DFT results

lithium cyanate [R3m]
functional: HSE06+D3
net moment: 0.00 μB/formula unit

Rh3CuGa2 [P-3m1]
functional: PBEsol
magnetic moment per formula unit: 0.00 μB

Y2Cu5Bi [P2_1/m]
functional: r2SCAN
net magnetic moment per formula unit: 0.00 μB

K8Ba3CdIr4O16 [C2]
functional: r²SCANh
total magnetic moment: 0.00 μB/formula unit

Dy2MnSbO7 [Imma]
functional: r²SCAN+U
remark: 4f moments left out; the magnetic order is undecided
net moment: 0.00 μB/formula unit

NaV2O4 [C2/m]
functional: PBE
net magnetic moment per formula unit: 0.00 μB

Ti4CuAg [P4/mmm]
functional: revTPSS
total magnetic moment: 0.00 μB/formula unit

TbTeF [P2_13]
functional: r2SCAN
remark: 4f moments left out
net moment per formula unit: 0.00 μB

MgBe2F6 [Ibam]
functional: HSE06
total spin moment: 0.00 μB per formula unit

Li2Mn3O7 [C2/m]
functional: r²SCAN+U
magnetic moment: 0.00 μB per formula unit

Sr2MnZnSb2F2 [P-4m2]
functional: r2SCAN
total magnetic moment per formula unit: 0.00 μB

GaAlO3 [R32]
functional: r2SCAN
total spin moment per formula unit: 0.00 μB